formula & space group & theory & result \\
\hline
Li$_4$Br$_3$F & Pmn2$_1$, No. 31 & DFT-r2SCAN & electron effective mass for density of states calculations 0.47 m0; N$_c$ at room temperature 8.2e+18 cm⁻³; energy separation to the next conduction band 1.57 eV; effective mass of holes 3.1 m0; DOS effective mass m*$_{DOS}$ (holes) 7.0 m0; effective valence band density of states (300 K) 4.6e+20 cm⁻³ \\
Cu$_2$Ca$_3$O$_4$Cl$_2$ & I4/mmm, No. 139 & DFT-r2SCAN & electron effective mass for density of states calculations 3.3 m0; N$_c$ at room temperature 1.5e+20 cm⁻³; spacing of the two lowest conduction bands in the spin channel of the CBM 0.00 eV; effective mass of holes 0.51 m0; DOS effective mass m*$_{DOS}$ (holes) 3.0 m0; effective valence band density of states (300 K) 1.3e+20 cm⁻³ \\
CaK$_2$Cl$_6$ & C2/m, No. 12 & r²SCAN+rVV10 & electron effective mass for density of states calculations 25 m0; N$_c$ at room temperature 3.1e+21 cm⁻³; energy separation to the next conduction band 2.64 eV; effective mass of holes 6.9 m0; DOS effective mass m*$_{DOS}$ (holes) 9.9 m0; effective valence band density of states (300 K) 7.8e+20 cm⁻³ \\
MnSrBaSe$_3$ & Pnma, No. 62 & r²SCAN+rVV10 & electron effective mass for density of states calculations 0.63 m0; N$_c$ at room temperature 1.3e+19 cm⁻³; spacing of the two lowest conduction bands in the spin channel of the CBM 0.11 eV; effective mass of holes 4.7 m0; DOS effective mass m*$_{DOS}$ (holes) 3.5 m0; effective valence band density of states (300 K) 1.6e+20 cm⁻³ \\